{"formula": "trigonal Al3AsPSb", "sg": "P3m1, #156", "xc": "revPBE", "unit cell volume (Z = 1) [Å³]": 149.9}
{"formula": "monoclinic Ir3Sc2Ti", "sg": "P2/m, #10", "xc": "SG4", "volume of the unit cell (Z = 1) [Å³]": 94.37}
{"formula": "monoclinic As3Ca2Sn2", "sg": "C2/m, #12", "xc": "r²SCAN+rVV10", "cell volume [Å³]": 379.8, "number of atoms in the cell": 14, "volume per atom [Å³]": 27.13}
{"formula": "TaSn2", "sg": "I4/mcm", "xc": "r2SCAN", "conventional cell volume [Å³]": 267.4, "number of formula units Z": 4, "volume per atom [Å³]": 22.29}